Within r2SCAN, Sr₂MoO₅ [P4mm] is found to have a unit-cell volume (8 atoms) of 129.8 Å³. Pt₂Pd₃Si₄ [P3m1] was studied in r2SCAN, where its cell volume V equals 145.3 Å³, its number of atoms in the cell equals 9 and its volume per atom equals 16.15 Å³. Cu₄SnPbTe₆ [Cm] was studied in HSE06, where its cell volume equals 706.7 Å³ and its number of atoms in the cell equals 24. Cu₄VNi₃O₈ [R-3m] was studied in PBE+U, where its cell volume (hexagonal axes) equals 470.9 Å³ and its number of atoms in the cell equals 48. Within PBEsol, Rh7Ni2 [P-31m] is found to have a conventional cell volume of 116.3 Å³ and a number of formula units Z of 1. MgHgS₂ [Cm] was studied in LDA, where its volume of the conventional unit cell (16 atoms) equals 376.0 Å³. Within PET-OMat-S (machine-learned potential), B1 YN is found to have a unit cell volume (8 atoms) of 117.9 Å³. Within HSE06, Zr₃Ti₃Ge₂Si [P-62m] is found to have a cell volume V of 160.0 Å³, a number of atoms in the cell of 9 and a volume per atom of 17.78 Å³. In₃P₂As [P3m1] was studied in PBE, where its cell volume V equals 163.8 Å³ and its number of atoms in the cell equals 6. Within PET-OMat-S (machine-learned potential), TaMo4 [Fmmm] is found to have a cell volume (Z = 4) of 324.6 Å³. anti-Ruddlesden-Popper Ba₄Sb₂O was studied in r2SCAN, where its unit-cell volume (14 atoms) equals 511.0 Å³. Zr₂Be₂Zn [Cmmm] was studied in r2SCAN, where its conventional cell volume (10 atoms) equals 154.8 Å³. Within PBEsol, Ta3Nb5N8 [Pm] is found to have a cell volume V of 167.1 Å³ and a number of formula units Z of 1. Within r2SCAN, FeVO₄-II is found to have a volume of the conventional unit cell (Z = 4) of 284.4 Å³. Within r2SCAN+U, Zn₂NiSeO₆ [R3] is found to have a volume of the unit cell (hexagonal axes) of 300.0 Å³, a number of formula units Z of 3 and a volume per atom of 10.00 Å³. Within PBEsol, SrCa₂Zn₉ [R-3m] is found to have a unit-cell volume (hexagonal axes, 36 atoms) of 662.5 Å³ and a volume per atom of 18.40 Å³. Within r2SCAN, NiCuSi [P6₃/mmc] is found to have a conventional cell volume of 67.14 Å³, a number of formula units Z of 2 and a volume per atom of 11.19 Å³. Pb2FeO3Br [P4/nmm] was studied in r2SCAN+U+rVV10, where its unit cell volume (Z = 2) equals 238.0 Å³. GaAl4P5 [Imm2] was studied in SCAN, where its unit cell volume (20 atoms) equals 407.6 Å³ and its volume per atom equals 20.38 Å³. Ca2FeMoO6 [P21/c] was studied in r2SCAN+U, where its conventional cell volume equals 233.6 Å³ and its number of formula units Z equals 2. RbTaF6 [P42/mcm] was studied in r2SCAN, where its cell volume (16 atoms) equals 295.5 Å³. HfWRe [Imma] was studied in r2SCAN, where its unit cell volume (Z = 4) equals 211.7 Å³. Within AM05, FeSi-type RuSi [P2₁3] is found to have a unit cell volume of 102.4 Å³ and a number of formula units Z of 4. Within MACE-MPA-0 (machine-learned potential), Mg₂Cd [Cmcm] is found to have a unit cell volume of 263.6 Å³ and a number of atoms in the cell of 12. Within SevenNet-l3i5 (machine-learned potential), CoPtNi [P3m1] is found to have a cell volume (Z = 1) of 39.12 Å³. Within r2SCAN, Hf₂TaC₂N [P4/nmm] is found to have a volume of the unit cell of 140.5 Å³, a number of formula units Z of 2 and a volume per atom of 11.71 Å³. HfMoNb₂Ge₂ [I4mm] was studied in PBEsol, where its cell volume equals 203.8 Å³ and its number of formula units Z equals 2. Within PBE+D3(BJ), WMo₃S₈ [P-6m2] is found to have a cell volume (12 atoms) of 207.6 Å³. Within PET-OMat-S (machine-learned potential), In₄AlGaP₄As₂ [C222] is found to have a volume of the unit cell (24 atoms) of 609.3 Å³ and a volume per atom of 25.39 Å³. Within r2SCANh, B1 ZnO is found to have a unit cell volume of 77.04 Å³ and a number of atoms in the cell of 8. Within LDA, Al2CS [P3m1] is found to have a cell volume of 60.25 Å³ and a number of atoms in the cell of 4. Within r2SCAN, PuPtP [P6₃/mmc] is found to have a conventional cell volume (6 atoms) of 118.7 Å³.